Computed values

At the r²SCAN level, Mn2FeRu in I4/mmm shows a K_0 of 129 GPa.